Simulation summary

Within anisotropic Eliashberg theory in r2SCAN, Ra7BaPd2Te2 (space group P-3m1, #164) is found to have a r2SCAN superconducting critical temperature from the anisotropic Eliashberg equations of 0.0 K.
As measured, LaIrSi3 (I4mm) has a superconducting temperature of 0.9 K. Within anisotropic Eliashberg theory in r2SCAN, LaIrSi3 (space group I4mm, #107) is found to have a r2SCAN superconducting critical temperature from the anisotropic Eliashberg equations of 0.8 K.
Ho7S8 (space group Fm-3m) was studied in anisotropic Eliashberg theory in r2SCAN, where its r2SCAN superconducting critical temperature from the anisotropic Eliashberg equations equals 0.4 K.
Fr2Rb2Se (space group R-3m, #166) was studied in anisotropic Eliashberg theory in r2SCAN, where its r2SCAN superconducting critical temperature from the anisotropic Eliashberg equations equals 0.0 K.